crystal	space group	theory	result
B$_2$Ga$_2$Ta$_3$	#71	r2SCAN meta-GGA	unit cell volume (14 atoms) 183.7 Å³; volume per atom 13.12 Å³
HfIrNi	#63	r2SCAN meta-GGA	unit cell volume (Z = 4) 187.1 Å³